DFT results

Compound & Symmetry & Method & Result \\
\hline
HfZr3N & Pmn21 & DFT (r2SCAN) & energy above hull (E$_{hull}$) 17 meV atom⁻¹; cohesive energy E$_c$ 6.47 eV atom⁻¹; D(E$_F$) 0.61 per eV per atom; bare Sommerfeld coefficient 7.15 mJ/(mol K²); density 8.06 g cm⁻³; formation enthalpy with spin-orbit coupling -0.826 eV atom⁻¹ \\
ZrAgSn$_2$ & P4/nmm & DFT (r2SCAN) & energy above hull (E$_{hull}$) 18 meV atom⁻¹; cohesive energy E$_c$ 4.08 eV atom⁻¹; D(E$_F$) 0.47 per eV per atom; bare Sommerfeld coefficient 4.44 mJ/(mol K²); density 8.40 g cm⁻³; formation enthalpy with spin-orbit coupling -0.308 eV atom⁻¹ \\
Zr$_3$ZnC & Cmcm & DFT (r2SCAN) & energy above hull (E$_{hull}$) 0.0 meV atom⁻¹; cohesive energy E$_c$ 5.83 eV atom⁻¹; D(E$_F$) 0.62 per eV per atom; bare Sommerfeld coefficient 7.35 mJ/(mol K²); density 6.57 g cm⁻³ \\
Ca2Zn7Ga & P-4m2 & r²SCAN, harmonic & first phonon band gap edge ratio from r2SCAN (upper/lower, 1 when there is no gap) 1.04; ZPVE (r²SCAN) 25.0 meV atom⁻¹; r2SCAN phonon entropy S$_{ph}$(298 K) 386 J/(mol K) \\